- HgZn₃S₄ in No. 31: r²SCAN+rVV10 formation energy -0.8 eV/atom
- Sr₂AgGe₂ in No. 12: MACE-MPA-0 (machine-learned potential) formation energy -0.5 eV/atom
- Pd₃In₂ in No. 164: r²SCAN+SOC formation energy -0.4 eV/atom
- Zr2SbP in P63/mmc: r²SCAN formation energy -1.3 eV/atom
- BaCr₂Te₄ in No. 13: r²SCAN formation energy -0.9 eV/atom
- AgAuIn2Bi2 in F222: optB88-vdW formation energy 0.0 eV/atom
- C₁₂H₁₇OP in No. 4: r²SCAN+rVV10 formation energy -0.2 eV/atom
- Pt₀.₅Ir₀.₅Ge in No. 62, chemically disordered alloy: r²SCAN formation energy -0.5 eV/atom
- Na₂Ti₂As₂O in No. 139: optB88-vdW formation energy -1.4 eV/atom
- MgCdHg2Te4 in P-42m: LDA formation energy -0.3 eV/atom
- MnPt₄Co₃Ni in No. 44: r²SCAN formation energy -0.2 eV/atom
- Cs₂BiSbO₄ in No. 5: r²SCAN+D3(BJ) (remark: doubtful: it includes the strain energy of another functional's geometry) formation energy -1.6 eV/atom